DFT results

DFT (PBEsol) gives Y₂ScAlO₆ in R3̄ an elastic constant C13 of 60.50 GPa, an elastic constant C33 of 243.4 GPa, an elastic constant C44 of 61.14 GPa, a Poisson's ratio (Hill average) of 0.281, a longitudinal speed of sound in a polycrystal of 7.161 km/s and a transverse speed of sound in a polycrystal of 3.955 km/s.